First-principles data

CoAs2 (P21/c)
functional: MACE-MPA-0 (machine-learned potential)
unit cell volume: 188.2 Å³
number of atoms in the cell: 12
volume per atom: 15.68 Å³